DFT results

Crystal	Space group	Functional	Remark	Total energy with respect to the Pnma structure [meV/atom]
OF2	P42/mnm	SevenNet-0 (machine-learned potential)	doubtful: it includes the strain energy of another functional's geometry	478.7
CsPbBr₃	#140	r2SCAN	-	7.19